First-principles data

Formula	Space group	Theory	Result
C₄₁Si₃₉	P-4, No. 81	DFT-r2SCAN	unit cell volume (Z = 1) 816.8 Å³; volume per atom 10.21 Å³
CuPaS₃Tl	Cmcm, No. 63	DFT-r2SCAN	volume of the conventional unit cell 589.2 Å³; number of atoms in the cell 24